formula  symmetry  functional  magnetic moment [μB/formula unit]
Mn2ScSi2  No. 139  r2SCAN+rVV10  0.00